When Ba2CaF8 in Cm is calculated with hybrid DFT (HSE06), the calculated band gap is 3.0 eV. We ran r2SCAN, from the optical spectrum on Sc7Se8 in Fm-3m and found that its plasma energy of the free electrons is 4.21 eV. When Mg2RhGe in P63/mmc is calculated with DFT (r2SCAN), the nearest neighbours (Rh–Ge) is 2.46 Å and the nearest neighbours (Mg–Rh) is 2.86 Å. When an Y-for-Si substitution (YSi) in 3C-carborundum in F-43m, cubic is calculated with r2SCAN with HSE06 band edges (remark: further charges may be stable), the zero phonon line (hole capture at charge -1) is 1.14 eV, the relaxation energy (hole capture at charge -1) is 0.37 eV, the mean phonon energy (hole capture at charge -1) is 39 meV, the lower bound on the Huang Rhys factor (hole capture at charge -1) is 9.4, the classical barrier to nonradiative capture (hole capture at charge -1) is 0.41 eV and the emission peak if radiative (hole capture at charge -1) is 0.77 eV. When hexagonal PrNdCl6 in P-6, hexagonal is calculated with r2SCAN+rVV10 (remark: 4f levels left out), the energy above hull is 1 meV/atom and the density is 4.07 g/cm³. When orthorhombic calcium scandium oxide in Cmcm, orthorhombic is calculated with HSEsol, the calculated least direct gap is 4.64 eV, the density is 3.99 g/cm³ and the energy above competing phases is 19 meV/atom. Measurements on CaSc2O4 (Pnma) find a density of 3.89 g/cm³. When hexagonal FeAl6Ge2 (10-10) in P-62m, hexagonal (5.8 Å film) is calculated with v2-sregTM, the work function is 4.2 eV. When cubic PtCu2 in Fm-3m, cubic is calculated with MACE-MPA-0 (machine-learned potential), the lowest optical phonon at the zone centre (negative if imaginary) is 141.2 cm⁻¹.